Computed values

Calculations on BrHHfTe in R3m with HSE06+D3 yield a cell volume (hexagonal axes) of 248.7 Å³ and a number of formula units Z of 3.

With r2SCAN, we obtain for RuSeZr6 in P-1 a unit-cell volume of 174.9 Å³ and a number of atoms in the cell of 8.

Calculations on AgAu4Mg2 in I4/mmm with PBEsol yield a unit cell volume (14 atoms) of 257.1 Å³ and a volume per atom of 18.36 Å³.

Calculations on Fe3MnNi12 in P4/mmm with PBEsol yield a unit-cell volume (16 atoms) of 170.7 Å³.

Calculations on Ga2B2N3Sb in R3m with rev-vdW-DF2 yield a volume of the conventional unit cell (hexagonal axes, 24 atoms) of 279.3 Å³.

With PET-MAD-S 1.6 (machine-learned potential), we obtain for As2Ba in P6/mmm a volume of the unit cell of 85.88 Å³ and a number of formula units Z of 1.

Calculations on GaSb2ScTe6 in R3m with rVV10 yield a unit-cell volume (hexagonal axes) of 955.7 Å³ and a number of atoms in the cell of 30.

Calculations on AlBaN7O2Si5 in P1 with r2SCAN yield a volume of the conventional unit cell of 194.7 Å³ and a number of atoms in the cell of 16.

Calculations on In2Al3N4Sb in R3m with LDA yield a conventional cell volume (hexagonal axes, 30 atoms) of 451.0 Å³.

Calculations on Ba2CoInO5 in Imma with r2SCAN+U yield a unit cell volume (36 atoms) of 565.2 Å³.

Calculations on GaS3Sb3SeTe2 in Cm with r2SCAN+D3(BJ) yield a cell volume V of 535.2 Å³ and a number of atoms in the cell of 20.

With r2SCAN+rVV10, we obtain for IrRuSb2 in P2_1/m a unit-cell volume of 148.0 Å³ and a number of formula units Z of 2.